formula & space group & method & result \\
\hline
BaAl2Si2O8 & P21/c & r2SCAN + SOC & valence spin splitting 0.00 meV; valence spin splitting coefficient α 0.00 eV Å; conduction spin splitting 0.00 meV; conduction spin splitting coefficient α 0.00 eV Å \\
C12H8Cl2N2 & P21/c & r2SCAN + SOC & valence spin splitting 0.00 meV; valence spin splitting coefficient α 0.00 eV Å; conduction spin splitting 0.00 meV; conduction spin splitting coefficient α 0.00 eV Å \\
Cd(NO3)2·4H2O & Fdd2 & r2SCAN + SOC & valence spin splitting 1 meV; conduction spin splitting 1 meV \\
sodium strontium cadmium fluoride (Na$_2$SrCdF$_6$) & P2$_1$/c, No. 14 & r2SCAN + SOC & valence spin splitting 0.00 meV; valence spin splitting coefficient α 0.00 eV Å; conduction spin splitting 0.00 meV; conduction spin splitting coefficient α 0.00 eV Å \\
BiIBr4 & C2/c & r2SCAN + SOC & valence spin splitting 0.00 meV; valence spin splitting coefficient α 0.00 eV Å; conduction spin splitting 0.00 meV; conduction spin splitting coefficient α 0.00 eV Å \\
potassium barium thorium telluride (K$_2$BaThTe$_4$) & P2/m, No. 10 & r2SCAN + SOC & valence spin splitting 0.00 meV; valence spin splitting coefficient α 0.00 eV Å; conduction spin splitting 0.00 meV; conduction spin splitting coefficient α 0.00 eV Å \\
rubidium lithium selenide (RbLiSe) & P4/nmm, No. 129 & r2SCAN + SOC & valence spin splitting 0.00 meV; valence spin splitting coefficient α 0.00 eV Å; conduction spin splitting 0.00 meV; conduction spin splitting coefficient α 0.00 eV Å \\
K2Li2SnTe4 & Fmm2 & r2SCAN + SOC & valence spin splitting 32 meV; conduction spin splitting 0.00 meV; conduction spin splitting coefficient α 0.14 eV Å \\
lanthanum bismuth telluride (La$_3$BiTe$_6$) & Cmc2$_1$, No. 36 & r2SCAN + SOC & valence spin splitting 0.00 meV; valence spin splitting coefficient α 0.08 eV Å; conduction spin splitting 37 meV; conduction spin splitting coefficient α 0.54 eV Å \\
ZnThPN & R$\bar{3}$m, No. 166 & r2SCAN + SOC & valence spin splitting 0.00 meV; valence spin splitting coefficient α 0.00 eV Å; conduction spin splitting 0.00 meV; conduction spin splitting coefficient α 0.00 eV Å \\
SrS$_4$O$_{13}$ & C2/c, No. 15 & r2SCAN + SOC & valence spin splitting 0.00 meV; valence spin splitting coefficient α 0.00 eV Å; conduction spin splitting 0.00 meV; conduction spin splitting coefficient α 0.00 eV Å \\
C$_{16}$H$_{15}$BrN$_2$OS$_2$ & P$\bar{1}$, No. 2 & r2SCAN + SOC & valence spin splitting 0.00 meV; valence spin splitting coefficient α 0.00 eV Å; conduction spin splitting 0.00 meV; conduction spin splitting coefficient α 0.00 eV Å \\